Crystal & Symmetry & Method & B_0 [GPa] \\
\hline
Ca2LaHfAs4 & P2/m & r2SCAN+rVV10 & 67 \\
MgZnAl4 & Cmc21 & r2SCAN & 77 \\
Ag2CoS6V2 & C2/m, #12 & r2SCAN & 61 \\
Ba2Au2Bi3 & C2/m & r2SCAN+rVV10 & 50 \\
VMo4Rh5 & Pmmm & r2SCAN & 282 \\
BSc5Se4 & I4/m, #87 & r2SCAN+rVV10 & 88 \\
Al4Pd2Y3 & C2/m, #12 & r2SCAN & 86 \\
Hf4C2SeS & P-6m2 & r2SCAN & 175 \\
Zr4ZnGa10Al & Pmm2 & r2SCAN+rVV10 & 111 \\
C2CaCoRu & I-4m2, #119 & r2SCAN & 132 \\
RaAg2S2 & I41/amd & r2SCAN & 36 \\
B2CdGeO6 & R-3, #148 & LDA & 176 \\